Calculated properties

Q: What does r²SCAN give for the (213) surface of Fe2Ni [I4/mmm]?
A: The surface energy per unit area is 2.35 J m-2.